Crystal; Symmetry; Case; observed; Theory; Remark; Result
P42/mnm IrO2(110) on I41md NbP(101); -; -; -; r2SCAN+rVV10; -; "work of separation 3.09 J/m^2; minimum atom–atom distance between film and substrate 1.64 Å; contact potential difference 1.51 eV"
Mo2O11P2; #62; interstitial H atom (H_i); -; r2SCAN with HSE06 band edges; -; "zero-phonon transition energy for hole capture by the q = 0 defect 3.25 eV; dFC (hole capture, initial charge state 0) 0.77 eV; average phonon energy for hole capture in charge state 0 111 meV; classical barrier height Eb for nonradiative h⁺ capture at q = 0 2.00 eV; PL peak position for radiative hole capture by the 0 charge state 2.48 eV; emission bandwidth at 300 K for hole capture by a center of charge 0 0.70 eV"
C10H6Br6HgN2; C2/m; -; -; r2SCAN+rVV10; -; "electron DOS effective mass 3.6 m_0; effective density of states for electrons at T = 300 K 1.7e+20 per cm³; energy offset of the second conduction band from the first 0.12 eV; hole mass 1.5 m_0; valence band DOS mass 3.5 m_0; effective density of states at the valence band edge at 300 K 1.6e+20 per cm³"
Hf3La/amorphous Al2O3; -; -; -; r2SCAN with HSE06 band edges; "a learned potential made the glass; doubtful"; p-type Schottky barrier height 4.934 eV
ZnSbF7; #74; -; -; r²SCAN; -; "electron effective mass me* along the a direction 0.67 m_0; effective mass of electrons along the crystallographic b axis 0.69 m_0; me* along c 0.91 m_0"
Fe2CsP6O18; #12; -; -; HSE06; -; max abs(m) in Fe atomic spheres 3.85 Bohr magnetons
zinc(II) bromide; #142; -; formation enthalpy = -328.65 kJ/mol (298.15 K); OFR2; -; ΔHf -0.9 eV/atom
Pb3CaTe4; Cmmm; -; -; BEEF-vdW; -; calculated min. direct gap 1.149 eV